Calculated properties

formula  space group  functional  result
BaBeSi2O6  P21  PBEsol, harmonic  ω_upper/ω_lower for the first phonon band gap (PBEsol, 1 if none) 1.04; ZPE (PBEsol) 90.7 meV per atom; harmonic lattice entropy at 298 K from PBEsol phonons 166 J/(mol K)
TmPtZn4  P63/mmc  PBEsol, harmonic  ω_upper/ω_lower for the first phonon band gap (PBEsol, 1 if none) 1; ZPE (PBEsol) 24.2 meV per atom; harmonic lattice entropy at 298 K from PBEsol phonons 241.8 J/(mol K)
PrCu2In  Fm-3m  PBEsol, harmonic  ω_upper/ω_lower for the first phonon band gap (PBEsol, 1 if none) 1.15; ZPE (PBEsol) 20.1 meV per atom; harmonic lattice entropy at 298 K from PBEsol phonons 173.2 J/(mol K)
ordered K1.25Na0.75S  P-42m  PBEsol, harmonic  ω_upper/ω_lower for the first phonon band gap (PBEsol, 1 if none) 1; ZPE (PBEsol) 25.6 meV per atom; harmonic lattice entropy at 298 K from PBEsol phonons 112.2 J/(mol K)
LiErSe2  R-3m  PBEsol, harmonic  ω_upper/ω_lower for the first phonon band gap (PBEsol, 1 if none) 1.07; ZPE (PBEsol) 26.8 meV per atom; harmonic lattice entropy at 298 K from PBEsol phonons 147.6 J/(mol K); constant-volume heat capacity at 298 K (PBEsol, harmonic approximation) 95.2 J/(mol K)
HfZr4Sb4  Cmcm  PBEsol, harmonic  ω_upper/ω_lower for the first phonon band gap (PBEsol, 1 if none) 1; ZPE (PBEsol) 25.8 meV per atom; harmonic lattice entropy at 298 K from PBEsol phonons 335.7 J/(mol K); constant-volume heat capacity at 298 K (PBEsol, harmonic approximation) 215.1 J/(mol K)
K3W2Co4As6  I4/mmm  PBEsol, harmonic  ω_upper/ω_lower for the first phonon band gap (PBEsol, 1 if none) 1; ZPE (PBEsol) 33.3 meV per atom; harmonic lattice entropy at 298 K from PBEsol phonons 488 J/(mol K)
MnGeN2 (manganese germanium nitride)  P-4m2  PBEsol, harmonic  ω_upper/ω_lower for the first phonon band gap (PBEsol, 1 if none) 1.32; ZPE (PBEsol) 73.6 meV per atom; harmonic lattice entropy at 298 K from PBEsol phonons 72.8 J/(mol K); constant-volume heat capacity at 298 K (PBEsol, harmonic approximation) 72.0 J/(mol K)
TiVSi4  F222  PBEsol, harmonic  ω_upper/ω_lower for the first phonon band gap (PBEsol, 1 if none) 1; ZPE (PBEsol) 55.0 meV per atom; harmonic lattice entropy at 298 K from PBEsol phonons 116.4 J/(mol K); constant-volume heat capacity at 298 K (PBEsol, harmonic approximation) 125.4 J/(mol K)
AgBiTe2 (silver bismuth telluride)  Fd-3m  PBEsol, harmonic  ω_upper/ω_lower for the first phonon band gap (PBEsol, 1 if none) 1; ZPE (PBEsol) 14.3 meV per atom; harmonic lattice entropy at 298 K from PBEsol phonons 207.6 J/(mol K)
Th2(CN2)N2  P-1  PBEsol, harmonic  ω_upper/ω_lower for the first phonon band gap (PBEsol, 1 if none) 1.07; ZPE (PBEsol) 80.3 meV per atom; harmonic lattice entropy at 298 K from PBEsol phonons 150.5 J/(mol K)
LaZnIn3  I4mm  PBEsol, harmonic  ω_upper/ω_lower for the first phonon band gap (PBEsol, 1 if none) 1.31; ZPE (PBEsol) 19.7 meV per atom; harmonic lattice entropy at 298 K from PBEsol phonons 227.5 J/(mol K); constant-volume heat capacity at 298 K (PBEsol, harmonic approximation) 121.5 J/(mol K)